Computed values

r2SCAN predicts that NaO2S in No. 13 has a wavenumber of the most intense infrared band of 1041 cm-1, an intensity of the strongest infrared line of 628 km/mol, a total IR intensity of 1465 km/mol and a maximum polar LO phonon wavenumber of 1134 cm-1.